Computed values

With DFT-r2SCAN, we obtain for tetragonal WSi2O7 (P4bm) a unit cell volume (Z = 4) of 600.8 Å³. Calculations on LaNbO4 (P2/c) with r2SCAN+rVV10 yield a unit cell volume of 163.8 Å³ and a number of atoms in the cell of 12. Calculations on cubic Sc3Se4 (scandium selenide) (Pm-3m) with r2SCAN+rVV10 yield a conventional cell volume (7 atoms) of 155.9 Å³ and a volume per atom of 22.27 Å³. With DFT-r2SCAN, we obtain for rhombohedral intermetallic Rb4Au7Sn2 (R-3m) a unit cell volume (hexagonal axes, Z = 3) of 1187 Å³ and a volume per atom of 30.44 Å³. Calculations on rhombohedral intermetallic MoPd3 (R-3m) with r2SCAN+rVV10 yield a unit cell volume (hexagonal axes) of 177.6 Å³ and a number of atoms in the cell of 12. With SevenNet-l3i5 (machine-learned potential), we obtain for ScGaO3 (R-3) a cell volume V (hexagonal axes, 30 atoms) of 329.3 Å³. Calculations on TaPd4 (I4/m) with DFT-PBEsol yield a conventional cell volume of 149.0 Å³ and a number of atoms in the cell of 10. With PET-OMAD-S+D3(BJ) (machine-learned potential), we obtain for monoclinic As4S5 (P21) a volume of the conventional unit cell of 392.4 Å³ and a number of formula units Z of 2. With PBE+U, we obtain for monoclinic K3GdAs2S8 (C2/c) a conventional cell volume of 1646 Å³, a number of atoms in the cell of 56 and a volume per atom of 29.39 Å³. With optB88-vdW, we obtain for tetragonal Sn3Si (tin silicide) (P-4m2) a cell volume of 128.5 Å³ and a number of formula units Z of 1. Calculations on cubic MgZn3Se4 (magnesium zinc selenide) (P-43m) with DFT-HSE06 yield a cell volume of 191.6 Å³ and a number of atoms in the cell of 8. Calculations on orthorhombic Ra2PbO4 (radium lead oxide) (Pnma) with DFT-r2SCAN yield a volume of the conventional unit cell (28 atoms) of 586.6 Å³ and a volume per atom of 20.95 Å³. With DFT-PBEsol, we obtain for tetragonal MgCu2PbTe4 (magnesium copper lead telluride) (I-42m) a unit cell volume of 481.6 Å³ and a number of atoms in the cell of 16. With DFT-r2SCAN, we obtain for Ni2FeO4 (Fd-3m) a cell volume V of 549.9 Å³ and a number of atoms in the cell of 56. Calculations on monoclinic Sn4Ge2S3Te3 (P2/m) with vdW-DF2 yield a cell volume (Z = 1) of 375.8 Å³. With rev-vdW-DF2, we obtain for orthorhombic VTiTaB3 (vanadium titanium tantalum boride) (Imm2) a unit cell volume of 133.0 Å³, a number of atoms in the cell of 12 and a volume per atom of 11.08 Å³. With DFT-r2SCAN, we obtain for tetragonal BaLi2GeS4 (I-4) a unit cell volume (16 atoms) of 411.5 Å³. With DFT-r2SCAN, we obtain for orthorhombic intermetallic CaLa3Bi2 (Immm) a unit cell volume of 412.9 Å³ and a number of formula units Z of 2. Calculations on cubic intermetallic Y2RuNi (Fm-3m) with DFT-r2SCAN yield a unit cell volume of 309.8 Å³, a number of atoms in the cell of 16 and a volume per atom of 19.36 Å³. Calculations on monoclinic ScInN2 (scandium indium nitride) (C2/m) with PET-OMAD-S (machine-learned potential) yield a conventional cell volume (24 atoms) of 285.3 Å³ and a volume per atom of 11.89 Å³. With r2SCAN+rVV10, we obtain for triclinic intermetallic V2Ni8AlGa (P-1) a unit cell volume (12 atoms) of 133.4 Å³. Calculations on MgCdSSe (P3m1) with r2SCAN+rVV10 yield a volume of the unit cell of 204.0 Å³ and a number of formula units Z of 2. Calculations on monoclinic Bi2Ge7Te10 (Cm) with r2SCAN+rVV10 yield a volume of the unit cell (Z = 2) of 1104 Å³. Calculations on triclinic PbC2O4 (P-1) with rev-vdW-DF2 yield a unit cell volume (Z = 2) of 184.3 Å³. Calculations on cubic Si4Ge3C (P-43m) with GFN1-xTB (tight binding) yield a volume of the conventional unit cell of 155.9 Å³ and a number of formula units Z of 1. Calculations on Mg4HgTe5 (R-3m) with PET-MAD-S 1.6 (machine-learned potential) yield a unit cell volume (hexagonal axes) of 809.1 Å³ and a number of formula units Z of 3. With r2SCANh, we obtain for tetragonal TlAg7CuMg16Ga7S32 (P-42m) a cell volume V of 1414 Å³, a number of formula units Z of 1 and a volume per atom of 22.10 Å³. With PET-OMat-S (machine-learned potential), we obtain for tetragonal intermetallic Cr3MnSn2 (P4mm) a volume of the conventional unit cell of 87.19 Å³ and a number of atoms in the cell of 6. Calculations on LaCuW2O8 (P-1) with DFT-r2SCAN yield a unit-cell volume of 326.4 Å³ and a number of atoms in the cell of 24. With DFT-r2SCAN, we obtain for monoclinic intermetallic Nb9Ir26Zn9 (C2/m) a conventional cell volume (88 atoms) of 1293 Å³. With DFT-r2SCAN, we obtain for Ni3SnP6 (Pmma) a volume of the conventional unit cell of 307.6 Å³ and a number of atoms in the cell of 20. With DFT-r2SCAN, we obtain for tetragonal Cu4GaTaO8 (copper gallium tantalum oxide) (I-4m2) a conventional cell volume of 320.1 Å³, a number of atoms in the cell of 28 and a volume per atom of 11.43 Å³.